Simulation summary

When AuNiS<sub>2</sub> [No. 166] is calculated with r2SCAN, the formation energy from the elements is -0.34 eV per atom.
We ran r2SCAN+rVV10 on KB<sub>5</sub>C [No. 99] and found that its theoretical E<sub>gap</sub> is 1.05 eV.
When Fe<sub>7</sub>Bi<sub>8</sub>LaB<sub>16</sub>O<sub>48</sub> [No. 148] is calculated with a learned potential, on a structure that the potential relaxed and DFT didn't, the volume of the MLFF-optimized structure without DFT optimization is 10.93 Å³ per atom, the MLIP formation energy (MLIP-relaxed structure, no DFT relaxation) is -2.162 eV per atom and the MLIP energy above competing phases (MLIP-relaxed structure, no DFT relaxation) is 40 meV per atom.
When CuTi<sub>2</sub>ZrN [No. 123] is calculated with r2SCAN, the electric field gradient V<sub>zz</sub> at Zr is -10.9 ×10²¹ V/m², the Zr-site field-gradient asymmetry parameter is 0.00, the abs(C<sub>Q</sub>) for Zr is 46.6 MHz, the highest Zr NQR frequency is 14.0 MHz, the electric field gradient V<sub>zz</sub> at Ti is -9.56 ×10²¹ V/m² and the Ti-site field-gradient asymmetry parameter is 0.04.
We ran r2SCAN on Al<sub>3</sub>GaN<sub>3</sub>P [No. 38] (at p = 3 GPa) and found that its lattice parameter along the a axis is 3.273 Å, its lattice parameter b is 6.662 Å, its c lattice constant is 9.172 Å, its ρ is 3.714 g/cc, its nearest-neighbor distance averaged over all atoms is 1.972 Å and its minimum first-shell coordination distance d<sub>min</sub> of Al is 1.925 Å.
When SrAu6Zn [P4/mmm] is calculated with r2SCAN, the formation energy from the elements is -0.34 eV per atom.
We ran r2SCAN+U+rVV10 on WRbOBr<sub>4</sub> [No. 12] and found that its effective mass of electrons is 2.40 m_0.
When PdCu5 [C2/m] is calculated with r2SCAN, the C11 is 240 GPa, the C12 is 149 GPa, the C13 is 115 GPa, the C22 is 202 GPa, the C23 is 149 GPa and the C33 is 236 GPa.
We ran r2SCAN+rVV10 on a Pd(111) coating on W5Si3-type Mo<sub>5</sub>Si<sub>3</sub>(101) (remark: this method failed its lab check) and found that its work of separation W<sub>sep</sub> is 4.55 J/m^2, its adhesion work (no more than twice the surface energy of the metal) is 3.78 J/m^2 and its contact angle (CA) is 0 °.
When KHg2GaBr4 [Fddd] is calculated with r2SCAN+rVV10, the number of electrons in occupied 3p states per K atom is 6.0, the centroid of the occupied K 3p PDOS (E<sub>VBM</sub> = 0) is -12.97 eV, the number of electrons in occupied 5d states per Hg atom is 10, the centroid of the occupied Hg 5d PDOS (E<sub>VBM</sub> = 0) is -4.38 eV, the number of electrons in occupied 4s states per Ga atom is 0.9 and the centroid of the occupied Ga 4s PDOS (E<sub>VBM</sub> = 0) is -7.73 eV.
We ran HSE06 on FeScC<sub>2</sub> [No. 129] and found that its mean density of states in a window of roughly ±0.2 eV centred on E<sub>F</sub> is 0.290 states/eV per atom, its spin polarisation near the Fermi level is -35.49 % and its largest on-site spin moment is 2.697 μ_B.
When Ta<sub>7</sub>S<sub>12</sub> [No. 12] is calculated with r2SCAN+rVV10, the E<sub>exfol</sub> is 27.1 meV Å⁻² and the exfoliation energy excluding the vdW contribution is 5.7 meV Å⁻².
When an In<sub>Ag</sub> center in In<sub>2</sub>AgAsS<sub>2</sub> [No. 119] (at the chemical potential limit most favorable to the defect) is calculated with r2SCAN+rVV10 with HSE06 band edges (remark: further charges may be stable), the E<sub>f</sub>(q = +2, E<sub>F</sub> = E<sub>VBM</sub>) is -1.02 eV, the E<sub>f</sub>(q = +1, E<sub>F</sub> = E<sub>VBM</sub>) is -0.26 eV and the E<sub>f</sub>(q = 0, E<sub>F</sub> = E<sub>VBM</sub>) is 0.53 eV.
We ran r2SCAN on Nd<sub>2</sub>NCl<sub>3</sub> [No. 60] and found that its VB1–VB2 splitting is 0.00 eV.
When SrScRuO6 [P312] is calculated with r2SCAN, the electronic DOS at the Fermi energy is 0.33 per eV per atom.
We ran r2SCAN+rVV10 on C10H14N2O6 [C2] and found that its VB1–VB2 splitting is 0.19 eV.